Sr2Zn15Al2 [R-3m] by DFT (r2SCAN) -> interband ε2 (0.5 eV) 121, interband ε2 (0.75 eV) 74, interband ε2 (1 eV) 53, interband ε2 (1.25 eV) 47, interband ε2 (1.5 eV) 45, interband ε2 (2 eV) 43
Pt2Te [Cmcm] by r²SCAN+rVV10 -> interband ε2 (0.5 eV) 68, interband ε2 (0.75 eV) 59, interband ε2 (1 eV) 49, interband ε2 (1.25 eV) 34, interband ε2 (1.5 eV) 26, interband ε2 (2 eV) 19
BaBi2O5 [Cmcm] by DFT (r2SCAN) -> interband ε2 (3 eV) 2.6, interband ε2 (5 eV) 2.3
La6Ir4Pd [I-42m] by DFT (r2SCAN) -> interband ε2 (3 eV) 19, interband ε2 (5 eV) 9.4
NaZr2AsTe2 [R-3m] by r²SCAN+rVV10 -> interband ε2 (0.5 eV) 24, interband ε2 (0.75 eV) 5.5, interband ε2 (1 eV) 1.9, interband ε2 (1.25 eV) 1.4, interband ε2 (1.5 eV) 4.2, interband ε2 (2 eV) 9.2
SrAgSn2 [Cmcm] by DFT (r2SCAN) -> interband ε2 (3 eV) 14, interband ε2 (5 eV) 4.8
Zr4AlC2Se [P-6m2] by DFT (r2SCAN) -> interband ε2 (0.5 eV) 42, interband ε2 (0.75 eV) 34, interband ε2 (1 eV) 28, interband ε2 (1.25 eV) 22, interband ε2 (1.5 eV) 22, interband ε2 (2 eV) 14
ScTi3Sn2N2 [P3m1] by DFT (r2SCAN) -> interband ε2 (0.5 eV) 60, interband ε2 (0.75 eV) 37, interband ε2 (1 eV) 22, interband ε2 (1.25 eV) 24, interband ε2 (1.5 eV) 21, interband ε2 (2 eV) 18
TiW3P4 [Pm] by DFT (r2SCAN) -> interband ε2 (0.5 eV) 50, interband ε2 (0.75 eV) 35, interband ε2 (1 eV) 32, interband ε2 (1.25 eV) 28, interband ε2 (1.5 eV) 27, interband ε2 (2 eV) 23
Au5GaSn [P4/mmm] by DFT (r2SCAN) -> interband ε2 (3 eV) 6.5, interband ε2 (5 eV) 5.5
Pd3Zn [Pmmn] by DFT (r2SCAN) -> interband ε2 (0.5 eV) 75, interband ε2 (0.75 eV) 50, interband ε2 (1 eV) 38, interband ε2 (1.25 eV) 33, interband ε2 (1.5 eV) 29, interband ε2 (2 eV) 20
Mg2IrAu [I4/mmm] by DFT (r2SCAN) -> interband ε2 (3 eV) 9.8, interband ε2 (5 eV) 4.0
TaV2W3Mo6 [Cmmm] by DFT (r2SCAN) -> interband ε2 (3 eV) 22, interband ε2 (5 eV) 20
Sc2SbTe [P63/mmc] by r²SCAN+rVV10 -> interband ε2 (3 eV) 9.3, interband ε2 (5 eV) 9.0
Y2AgGe2 [P4/mbm] by DFT (r2SCAN) -> interband ε2 (0.5 eV) 32, interband ε2 (0.75 eV) 26, interband ε2 (1 eV) 16, interband ε2 (1.25 eV) 16, interband ε2 (1.5 eV) 14, interband ε2 (2 eV) 13
Y4NiRu2 [R-3m] by DFT (r2SCAN) -> interband ε2 (3 eV) 12, interband ε2 (5 eV) 8.9
BaCaMgSn2 [I-4m2] by DFT (r2SCAN) -> interband ε2 (0.5 eV) 12, interband ε2 (0.75 eV) 12, interband ε2 (1 eV) 12, interband ε2 (1.25 eV) 24, interband ε2 (1.5 eV) 15, interband ε2 (2 eV) 16
Sr2PtAgN [P4/mmm] by DFT (r2SCAN) -> interband ε2 (3 eV) 7.5, interband ε2 (5 eV) 2.7
La3Rh4Sb4 [Immm] by DFT (r2SCAN) -> interband ε2 (0.5 eV) 32, interband ε2 (0.75 eV) 26, interband ε2 (1 eV) 20, interband ε2 (1.25 eV) 19, interband ε2 (1.5 eV) 19, interband ε2 (2 eV) 18
ScZrAu2 [Pm] by DFT (r2SCAN) -> interband ε2 (3 eV) 11, interband ε2 (5 eV) 5.5
Ac4Ir2S [R-3m] by r²SCAN+rVV10 -> interband ε2 (0.5 eV) 80, interband ε2 (0.75 eV) 43, interband ε2 (1 eV) 24, interband ε2 (1.25 eV) 22, interband ε2 (1.5 eV) 24, interband ε2 (2 eV) 10
Hf3TaRu2 [P4/mmm] by DFT (r2SCAN) -> interband ε2 (3 eV) 16, interband ε2 (5 eV) 13
Ba2Mg6In [C2/m] by DFT (r2SCAN) -> interband ε2 (0.5 eV) 85, interband ε2 (0.75 eV) 60, interband ε2 (1 eV) 38, interband ε2 (1.25 eV) 30, interband ε2 (1.5 eV) 22, interband ε2 (2 eV) 16
La3NiN [Pnma] by DFT (r2SCAN) -> interband ε2 (3 eV) 9.5, interband ε2 (5 eV) 6.0